Computed values

amorphous gallium-germanium-selenium (19 at.% Ga, 47 at.% Ge and 34 at.% Se) by r2SCAN+rVV10 (remark: a learned potential made the glass) → harmonic heat capacity at 500 K 0.329 J g⁻¹ K⁻¹, harmonic heat capacity at 600 K 0.331 J g⁻¹ K⁻¹
Fe$_2$O(PO$_4$) (space group C2/c) by r2SCAN+U → E$_{hull}$ 2 meV per atom, volumetric mass density 4.11 g/cm3; vs experimental value: Fe2O(PO4) (α, Pnma): density = 4.039 g/cm³ (single crystal)
BaSmAuTe$_3$ (space group Cmcm) by r2SCAN+rVV10 → energy offset between the first and second valence bands 0.05 eV
BaCaN4 (space group C2) by MS-PBEl → mean density of states in a window of roughly ±0.2 eV centred on E$_F$ 0.481 states/eV per atom
Fr$_2$CoS$_2$ (space group Ibam) by r2SCAN+rVV10 shifted to the HSE06 gap → long-wavelength refractive index 2.04, ion-clamped dielectric constant 4.16, refractive index at 589 nm 2.12, long-wavelength refractive-index anisotropy 0.147, birefringence at 589 nm 0.194, ν$_d$ 14
Y$_2$Co$_{12}$P$_7$ (space group P$\bar{6}$) by r²SCAN → d ln M/d ln V 0.95, bulk modulus under hydrostatic loading 201 GPa
m-HfO$_2$, ε$_{biax}$ = -2% in the (010) plane by HSE06 → theoretical energy gap 5.76 eV; vs experimental value: unstrained HfO2 (monoclinic, P21/c): band gap = 5.8 eV
amorphous Si76Mg24 oxide by r2SCAN+rVV10 (remark: a learned potential made the glass; this method failed its lab check; its conductivities tend to be low) → κ$_{AF}$ at 600 K 1.13 W m-1 K-1
(VO)$_2$(SeO$_3$)$_3$ (space group P2$_1$/c), pair of O_Se and Se_O antisite defects, charge: 0 by r²SCAN (remark: ends as another defect, in which an exchanged atom lies far from the site that it was given) → antisite pair formation energy (nearby sites) 3.88 eV
CsNa$_2$TiBr$_6$ (space group P1) by r2SCAN+U+rVV10 → E$_{hull}$ 78 meV per atom, volumetric mass density 3.71 g/cm3
Ca2In (space group I4/mmm) by optB88-vdW (remark: doubtful: it includes the strain energy of another functional's geometry) → ΔE (vs. P$\bar{6}$2m phase) 47.50 meV per atom
Ca$_2$MgAu$_2$Ga$_3$ (space group Cm) by r²SCAN → unscreened Drude plasma frequency ħω_p 4.33 eV, minimum principal-axis bare plasma energy ħω_p,min 3.73 eV, energy of the lowest plasmon mode 12.38 eV, plasmonic FOM (−Re ε/Im ε) at 633 nm 0.11, fraction of incident sunlight absorbed by an opaque specimen 39 %, luminous transmittance of a 10 nm thick film 23 %